Task: estimate the G0W0 with the Wannier-Mott model (from r²SCAN) result for Pr2SiO4Te (Pbcm) (remark: with the binding by the Wannier-Mott model; 4f levels left out).
Answer: calculated optical bandgap at the G0W0/BSE level 3.51 eV and lowest direct excitonic transition energy from G₀W₀ and the Bethe–Salpeter equation 3.51 eV